* Co5 N1 (I4/m, No. 87): r2SCAN meta-GGA total magnetic moment 8.35 μB per formula unit
* B19 TiAu (Pmma, No. 51): LDA (VWN) (remark: doubtful: the result may owe much to the strain of another method's geometry) net magnetic moment 0.46 μB/formula unit